r2SCAN+rVV10 with HSE06 band edges gives Nd-site Mg ($\mathrm{Mg_{Nd}}$) in KNdS$_2$ (R$\bar{3}$m) (remark: further charges may be stable) a number of unpaired non-4f electrons (q = +1) of 0.00, a number of unpaired non-4f electrons (q = 0) of 1 and a number of unpaired non-4f electrons (q = -1) of 0.00.

r2SCAN with HSE06 band edges gives the Sm vacancy ($\mathrm{V_{Sm}}$) in RbSmO$_2$ (R$\bar{3}$m) a number of unpaired non-4f electrons (q = +1) of 0.00, a number of unpaired non-4f electrons (q = 0) of 1, a number of unpaired non-4f electrons (q = -1) of 0.00, a number of unpaired non-4f electrons (q = -2) of 1 and a number of unpaired non-4f electrons (q = -3) of 0.00.

r2SCAN with HSE06 band edges gives a Tm-on-Rb antisite ($\mathrm{Tm_{Rb}}$) in RbTmO$_2$ (R$\bar{3}$m) (remark: further charges may be stable) a number of unpaired non-4f electrons (q = +2) of 0.00 and a number of unpaired non-4f electrons (q = +1) of 1.

r2SCAN with HSE06 band edges predicts that Sm on Ca's site in Ba2CaPd3O6 (Fmmm) (remark: further charges may be stable) has a number of unpaired non-4f electrons (q = +1) of 0.00 and a number of unpaired non-4f electrons (q = 0) of 1.